DFT results

With r2SCAN, we obtain for hexagonal TiB₂ (+2.4% uniaxial strain along [1-100]) a lowest zone-center optical phonon frequency (negative if imaginary) of 496.1 cm-1, an e-ph coupling constant of 0.124 and an electronic mean free path ℓ at room temperature of 37.61 nm. With r2SCAN+U, we obtain for the nickel oxide Ni₂O₃ (space group R-3) a maximum magnetic moment on an individual atom of 1.55 μB, a μ_0M_s of 0.51 T and a magnetic energy difference ΔE = E_other − E_FM (lowest-energy other order) of 7.8 meV per magnetic atom. With r2SCAN+rVV10, we obtain for K2BaSnS4 (space group Cm) a total (electronic + ionic) dielectric constant of 9.0. Calculations on the ruthenium oxide RuO₄ (space group C2/c) (at 8 GPa) with r2SCAN+D3(BJ) yield an effective mass of electrons of 1.86 m_e.